DFT results

r²SCAN+rVV10 predicts that AgLa2KS4 (Cmcm, #63) has a V/N of 26.6 Å^3/atom.